Simulation summary

We ran r2SCAN on the neutral point defect V_Ba (site 2 of 2) in BaPtZn in P6₃/mmc (36-atom cell, from the pure elements) and found that its formation energy E_f is 2.88 eV.